DFT results

Formula & Space group & Method & Remark & Result \\
\hline
monoclinic AuBi2Pb2Pd3 & Cm & r2SCAN meta-GGA & - & magnetic moment per formula unit 0.00 μB \\
BaSbO2I & Cmcm & r2SCAN+rVV10 & - & magnetic moment 0.00 μB/formula unit \\
rhombohedral AsF6Mo & R-3 & HSE06 hybrid DFT & another spin order may be lower & net moment per formula unit 3.00 μB \\
monoclinic BiO16Sb7Zn4 & Pm & r2SCAN+rVV10 & - & net magnetic moment per formula unit 0.00 μB \\
monoclinic F6InLiW & C2/c & r2SCAN+U & - & net moment 2.00 μB/formula unit \\
hexagonal Al3PtTi2 & P6_3/mmc & HSE06 hybrid DFT & doubtful; another spin order may be lower & net moment per formula unit 2.37 μB \\
cubic BKMgO3 & P2_13 & r2SCAN meta-GGA & - & magnetic moment 0.00 μB/formula unit \\
tetragonal ZnZr2 & I4/mmm & r2SCAN+rVV10 & - & net moment 0.00 μB/formula unit \\
tetragonal Mg3Pt4Zn & P4/mmm & GGA-PBEsol & - & magnetic moment 0.00 μB per formula unit \\
monoclinic MgSi5 & Cm & r2SCAN meta-GGA & - & magnetic moment 0.00 μB per formula unit \\
triclinic CoFeO5V & P-1 & r2SCAN+U & - & net moment 3.00 μB/formula unit \\
tetragonal Al3Co3Ta2 & P-4m2 & SOGGA & another spin order may be lower & magnetic moment 1.49 μB per formula unit \\